crystal  symmetry  case  method  remark  result
Cs3SnF5  No. 72  -  r2SCAN  -  density 4.26 g/cc; energy above the lowest-energy combination of other phases 19 meV/atom; cohesive energy 3.84 eV atom⁻¹
AuCu  No. 51  neutral Cu vacancy, 32-atom cell, Cu-rich  r2SCAN  -  formation energy 0.53 eV
BaCu2Zn9  I41/amd  -  r2SCAN with the coupling to phonons  -  r2SCAN Sommerfeld coefficient 10.96 mJ/(mol K²)
BaCdO2(101) slab  No. 122  -  r2SCAN  perhaps lowered by a distortion  surface energy 0.69 J m⁻²
BaNb2Co2As4  No. 53  -  PET-OMat, harmonic, on a structure that the potential relaxed and DFT didn't  -  lowest zone-center optical phonon frequency (MLIP, imaginary shown as negative) 36 1/cm; maximum phonon frequency at Γ from a machine-learned interatomic potential (no NAC) 285 1/cm; phonon ω_min over cell-doubling q (ML potential, < 0 if imaginary) 23 1/cm; MLIP minimum phonon frequency ω_min (negative if imaginary, otherwise 0) 0 1/cm; maximum phonon frequency (machine-learning potential) 285 1/cm; mean phonon frequency ⟨ω⟩ (MLIP) 158 1/cm
Bi5FeTi3O15  Cm  -  HSE06  -  size of the largest magnetic moment inside any iron atomic sphere 3.92 Bohr magnetons; size of the largest magnetic moment inside any oxygen atomic sphere 0.11 Bohr magnetons
Pd4PtAg  No. 70  -  r2SCAN  metallic, and in good metals electrons carry most of the heat  Pugh ratio (K/G) 3.11; longitudinal elastic wave velocity (vl) 4.43 km/s; transverse sound velocity 2.10 km/s; mean sound speed 2.36 km/s; Debye temperature (ΘD) 283 K; amorphous limit of the lattice thermal conductivity 0.78 W/m-K
cubic LuPd(111)/monoclinic CaTiSiO5(100) interface  -  -  r2SCAN+rVV10  this method failed a lab check: work of separation  ideal work of separation 1.60 J m⁻²